r2SCAN+rVV10 run on TiNiBi [Pmma] finished: reflectance (450 nm) = 57 %, reflectance (550 nm) = 51 %, reflectance (633 nm) = 54 %, reflectance (650 nm) = 55 %
DFT-r2SCAN run on PbAuO2 [P-1] finished: formation energy = -0.72 eV per atom